[DFT-r2SCAN] CsLiH2 (P4/mmm): magnetic moment per formula unit = 0.00 μB
[r2SCAN+rVV10] PdMnSi (P-62m, No. 189) (remark: other calculations of this phase find no net moment): magnetic moment per formula unit = 3.01 μB
[DFT-r2SCAN] Yb6TeO12 (R-3, No. 148): magnetic moment = 0.00 μB per formula unit
[DFT-r2SCAN] NbOF (Pmmm, No. 47): net magnetic moment = 0.00 μB per formula unit
[DFT-r2SCAN] AgF2 (Cmmm): magnetic moment per formula unit = 0.00 μB
[DFT-r2SCAN] LiPtIn (P-6m2): total magnetic moment per formula unit = 0.00 μB
[DFT-r2SCAN] CsKLiGaF6 (P4/nmm, No. 129): magnetic moment per formula unit = 0.00 μB
[DFT-r2SCAN] Sc6Te2S (P21/c, No. 14): magnetic moment = 0.00 μB/formula unit
[r2SCAN+rVV10] Ac3O4 (I-43d, No. 220): magnetic moment = 0.87 μB/formula unit
[rev-vdW-DF2] phosphorus triiodide (P63cm, No. 185): magnetic moment = 0.00 μB/formula unit
[DFT-r2SCAN] Co2Ni3Pd3 (P2/m, No. 10) (remark: another spin order may be lower): net magnetic moment = 7.08 μB per formula unit
[DFT-r2SCAN] Cs2TlSc(BO3)2 (P21): magnetic moment = 0.00 μB per formula unit
[DFT-r2SCAN] MgTaF6 (P-1, No. 2): total magnetic moment = 1.00 μB/formula unit
[SCAN] IrCo3 (P-6m2, No. 187): magnetic moment = 5.77 μB per formula unit
[HSEsol] FeNi3S4 (P-43m, No. 215) (remark: doubtful): net magnetic moment = 0.00 μB per formula unit
[r2SCAN+rVV10] SrSnP (P4/nmm, No. 129): net moment = 0.00 μB/formula unit
[r2SCAN+U] NaMnSi2O6 (C2/c): total spin moment per formula unit = 4.0 μB
[DFT-r2SCAN] Cu3HfS4 (Amm2, No. 38): total spin moment = 0.00 μB per formula unit
[DFT-HSE06] CaMg2P2 (P-3m1, No. 164): total spin moment = 0.00 μB per formula unit
[DFT (LDA)] Li3NiCoMnO6 (C2) (remark: in its own antiferromagnetic order): total spin moment = 0.00 μB/formula unit
[DFT-r2SCAN] TiNb5C4 (C2/m, No. 12): total magnetic moment = 0.00 μB per formula unit
[DFT-r2SCAN] Ba3Sm2WO9 (Immm, No. 71) (remark: 4f moments left out): magnetic moment per formula unit = 0.00 μB
[TASK] BaFeTeO6 (P312): magnetic moment = 4.00 μB/formula unit
[DFT-r2SCAN] Ti8NbN (Cmcm, No. 63): net magnetic moment = 0.00 μB per formula unit